Computed values

hafnium titanate (space group I4_1md, #109) by r2SCAN meta-GGA → switching barrier upper bound 199 meV/atom, polar well depth upper bound 58.1 meV/atom, ideal switching field upper bound 71.5 MV/cm, non-polar reference's energy above the crystal 58.1 meV/atom
AuScS2 (space group R3m, #160) by r2SCAN meta-GGA → switching barrier upper bound 138 meV/atom, polar well depth upper bound -138 meV/atom, non-polar reference's energy above the crystal -138 meV/atom
Y4Zr3O12 (space group P1, #1) by r2SCAN meta-GGA → switching barrier upper bound 95.2 meV/atom, polar well depth upper bound 95.2 meV/atom, ideal switching field upper bound 48.2 MV/cm, non-polar reference's energy above the crystal 95.2 meV/atom
GdY15O24 (space group C2, #5) by r2SCAN meta-GGA → switching barrier upper bound 163 meV/atom, polar well depth upper bound 124 meV/atom, ideal switching field upper bound 104 MV/cm, non-polar reference's energy above the crystal 124 meV/atom
ZnN2H4Te (space group P21) by r²SCAN+rVV10 → switching barrier upper bound 384 meV/atom, polar well depth upper bound 131 meV/atom, non-polar reference's energy above the crystal 131 meV/atom
LaY15O24 (space group C2, #5) by r2SCAN meta-GGA → switching barrier upper bound 161 meV/atom, polar well depth upper bound 161 meV/atom, ideal switching field upper bound 63.3 MV/cm, non-polar reference's energy above the crystal 161 meV/atom
hydrogen chloride phase III by r²SCAN+rVV10 → switching barrier upper bound 67.7 meV/atom, polar well depth upper bound 67.7 meV/atom, ideal switching field upper bound 23.1 MV/cm, non-polar reference's energy above the crystal 67.7 meV/atom